DFT results

* CsYAl8 in C2/m: LDA volume of the unit cell (20 atoms) 425.5 Å³
* hexagonal AsBGaN in P-6m2, #187: optB88-vdW cell volume 66.81 Å³, number of atoms in the cell 4
* tetragonal KO4Rb2Tc in I-4, #82: r2SCAN-L cell volume V 318.3 Å³, number of formula units Z 2, volume per atom 19.89 Å³
* vacancy-ordered double perovskite cesium hexabromoplatinate: PBEsol unit cell volume 1197 Å³, number of atoms in the cell 36
* 4H-silver in P6_3/mmc, #194: PBEsol volume of the conventional unit cell 66.61 Å³, number of atoms in the cell 4
* monoclinic AsCo2SbTe2 in P2_1, #4: r2SCAN unit cell volume (Z = 2) 230.2 Å³, volume per atom 19.18 Å³
* B2O3 in Cc: r2SCAN0 unit-cell volume 140.8 Å³, number of atoms in the cell 20
* tetragonal CoNdSi in I4_1md, #109: r2SCAN unit cell volume 236.4 Å³, number of atoms in the cell 12
* cubic BiRhTh in F-43m, #216: r2SCAN volume of the conventional unit cell 313.3 Å³, number of formula units Z 4, volume per atom 26.11 Å³
* hcp palladium in P6_3/mmc, #194: CHGNet 0.3.0 (machine-learned potential) volume of the unit cell (2 atoms) 30.81 Å³, volume per atom 15.41 Å³
* CuAu-I AlAs2Ga: PBEsol+D3(BJ) cell volume 90.42 Å³, number of formula units Z 1
* Sr2MgIn2 in P4/mbm: PET-OMat-S (machine-learned potential) conventional cell volume (10 atoms) 339.2 Å³, volume per atom 33.92 Å³
* triclinic C18H16Cl2N4O2S2 in P-1, #2: rVV10 unit-cell volume 464.0 Å³, number of formula units Z 1, volume per atom 10.54 Å³
* WSbAsO6 in Amm2: HSE06 cell volume V (Z = 4) 507.6 Å³
* double perovskite Ba2LiO6Re: MACE-MPA-0+D3(BJ) (machine-learned potential) volume of the unit cell 542.7 Å³, number of formula units Z 4
* H3AlS3 in P212121: PBE+D3(BJ) cell volume V (28 atoms) 380.5 Å³, volume per atom 13.59 Å³